First-principles data

Within r2SCAN+rVV10, α-SeO2(100) with a hexagonal WN(0001) overlayer is found to have a shortest distance across of 1.77 Å and an interface dipole of -1.34 eV.
cubic TiN(100) with a Fe2P-type Pd2Si(10-10) overlayer was studied in r2SCAN+rVV10, where its shortest distance across equals 2.21 Å and its contact potential equals 1.83 eV.
P42/mnm SnO2(100) on Pn-3m SiC2N4(100), fit 4 was studied in r2SCAN+rVV10, where its shortest distance across equals 1.66 Å.
Within r2SCAN+rVV10, hexagonal YCuO2(10-10) with an orthorhombic PtSi(011) overlayer is found to have a shortest distance across of 1.62 Å and an interface dipole of 1.70 eV.
Within r2SCAN+rVV10, hexagonal BaNiO3(10-10) with a face-centered cubic Rh(111) overlayer is found to have a shortest distance across of 1.98 Å and an interface dipole of 2.56 eV.
Within r2SCAN+rVV10, tetragonal NbP(001) with a CaCu5-type ThIr5(10-10) overlayer is found to have a shortest distance across of 2.38 Å.
rhombohedral LiTaO3(11-20) with a monoclinic Bi2Se3O10(11-1) overlayer was studied in r2SCAN+rVV10, where its shortest distance across equals 2.04 Å.
Within r2SCAN+rVV10, Fm-3m ZrN(100) on Pca21 HfO2(100) is found to have a shortest distance across of 2.12 Å and an interface dipole of -1.81 eV.
cotunnite-type BaH2(100) with a hexagonal Nb4AlC3(0001) overlayer was studied in r2SCAN+rVV10, where its shortest distance across equals 1.91 Å and its interface dipole equals 2.09 eV.
Within r2SCAN+rVV10, β-SiB3(010) with a cubic Ge(100) overlayer, lattice match 2 is found to have a shortest distance across of 2.04 Å.
P-3m1 Ta2C(01-11) on P42/mbc PdSe(110) was studied in r2SCAN+rVV10, where its shortest distance across equals 2.09 Å and its interface dipole equals -0.58 eV.
orthorhombic RuGa2(010) with a TiSi2(010) (Cmcm) overlayer was studied in r2SCAN+rVV10, where its shortest distance across equals 2.34 Å and its interface dipole equals -0.49 eV.
Within r2SCAN+rVV10, sillenite-type Bi12SiO20(100) with a rhombohedral PdCoO2(01-15) overlayer is found to have a shortest distance across of 1.93 Å and an interface dipole of 0.85 eV.
cubic CdTe(110) with an orthorhombic Hf3AlN(010) overlayer was studied in r2SCAN+rVV10, where its shortest distance across equals 2.80 Å and its interface dipole equals -0.113 eV.
Within r2SCAN+rVV10, Pn-3m SiC2N4(111) on P3121 GaAsO4(0001) is found to have a shortest distance across of 1.63 Å.
Within r2SCAN+rVV10, t-ZrO2(001) with an orthorhombic Ir3Si4(100) overlayer is found to have a shortest distance across of 1.68 Å and an interface dipole of 0.776 eV.
trigonal BaMg2Sb2(10-11) with a tetragonal NbRu(101) overlayer was studied in r2SCAN+rVV10, where its shortest distance across equals 2.64 Å and its interface dipole equals 1.53 eV.
Within r2SCAN+rVV10, cubic MgRh2O4(100) with a cubic NbC(100) overlayer is found to have a shortest distance across of 1.86 Å and an interface dipole of -1.28 eV.
Within r2SCAN+rVV10, P-6m2 MoP(10-11) on R-3m RbSmSe2(10-14) is found to have a shortest distance across of 2.65 Å and an interface dipole of 1.33 eV.
InSe(0001) (P-6m2) with a rhombohedral MoB2(01-12) overlayer was studied in r2SCAN+rVV10, where its shortest distance across equals 2.58 Å and its interface dipole equals -0.25 eV.
Within r2SCAN+rVV10, Fm-3m Ag(100) on P-4m2 HgCdTe2(001) [zincblende (100)] is found to have a shortest distance across of 2.76 Å and an interface dipole of -0.193 eV.
Within r2SCAN+rVV10, cubic perovskite KTaO3(110) with a tetragonal Zr9S2(110) overlayer is found to have a shortest distance across of 2.07 Å and an interface dipole of -0.35 eV.
Within r2SCAN+rVV10, tetragonal Si3Ge(110) [diamond structure (100)] with an orthorhombic CuSbS2(001) overlayer is found to have a shortest distance across of 2.08 Å and an interface dipole of -0.10 eV.
Within r2SCAN+rVV10, Fm-3m Pd(100) on Fm-3m NaCl(100) is found to have a shortest distance across of 2.56 Å and an interface dipole of 1.85 eV.